* NaDyNiWO6 [No. 4], 300 K: r2SCAN+U cubic anharmonic force as a percentage of the harmonic force at classical thermal displacements 16, 100 × τ_4ph⁻¹/τ_total⁻¹ for heat-carrying modes 5, coherences' conductivity κC as a percentage of total lattice thermal conductivity 9
* InSiO3 [No. 162], Si vacancy: hybrid DFT (HSE06) (remark: further charges may be stable) E(+1/0) - E_VBM 0.39 eV, E_CBM - E(+1/0) 3.96 eV, E(0/-1) - E_VBM 0.91 eV, E_CBM - E(0/-1) 3.44 eV, E(-1/-2) - E_VBM 1.87 eV, E_CBM - E(-1/-2) 2.48 eV
* Ag5Cu3 [P4/mmm]: DFT (PBEsol) DOS within ~0.4 eV of EF 0.288 states/eV per atom
* BaZrTe3 [No. 65]: hybrid DFT (HSE06) wavenumber of the lowest-lying optical phonon at the Brillouin zone centre (negative if imaginary) -42.60 cm-1
* Cu2CdGeTe2Se2 [No. 5]: r2SCAN+rVV10 centroid of the Cu-projected phonon DOS 123 cm-1, centroid of the Cd-projected phonon DOS 96 cm-1, centroid of the Ge-projected phonon DOS 183 cm-1, centroid of the Te-projected phonon DOS 117 cm-1, centroid of the Se-projected phonon DOS 154 cm-1
* GdPaO4 [No. 166]: r2SCAN shifted to the HSE06 gap refractive index at 589 nm (E ⊥ c) 2.17, refractive index at 589 nm for light polarized along c 2.23
* Fr2TaCl6 [No. 225], Br-for-Cl substitution, sublattice concentration 1/24: PET-MAD-S 1.6 (machine-learned potential) substitution energy 0.46 eV
* Mg2PN3(100) [Cmc2_1] with a GeS(100) [Pnma] overlayer: r2SCAN+rVV10 work of separation W_sep 0.91 J/m², minimum distance across the interface d_min 2.00 Å, interface dipole 1.64 eV
* Sr3CoRuO6 [No. 15]: r2SCAN+U vibrational free energy at 50 K 53 meV/atom, vibrational free energy at 100 K 52 meV/atom, vibrational free energy at 200 K 40 meV/atom, vibrational free energy at 298 K 20 meV/atom, vibrational free energy at 600 K -80 meV/atom, vibrational free energy at 1000 K -269 meV/atom
* Li5SbO5 [No. 12], lattice fixed to that of Li5BiO5: DFT (r2SCAN) electron effective mass 0.55 m0
* Ti5Rh6Pd [No. 71]: DFT (r2SCAN) reflectance at a wavelength of 450 nm 56 %, reflectance at a wavelength of 550 nm 52 %, reflectance at a wavelength of 633 nm 54 %, reflectance at a wavelength of 650 nm 55 %
* BaRhSbO6 [No. 149], 600 K: DFT (r2SCAN) 50% quantile of the κL-weighted phonon frequency distribution 59 cm-1, 90% quantile of the κL-weighted phonon frequency distribution 216 cm-1